DFT results

When hexagonal gallium nitride (10-10) grown on tetragonal SrCu2O2 (100) is calculated with r2SCAN+rVV10 with HSE06 band edges, the valence offset (film less substrate) is -0.56 eV and the conduction offset (film less substrate) is -0.45 eV. When Sr2NI (R-3m) is calculated with r²SCAN, the net moment is 0.00 μB per atom. When intermetallic La3Rh2Ga4 (C2/m) is calculated with r²SCAN, the width of hyperbolic range is 0.00 eV and the mean interband ε2 from 800 to 2500 nm is 39. We ran r2SCAN+rVV10 with HSE06 band edges on the cubic silver (110)/monoclinic scandium disilicate (010) interface (remark: this method failed a lab check: a barrier's change between two metals on one substrate) and found that its electron barrier is 2.50 eV and its hole barrier is 3.89 eV.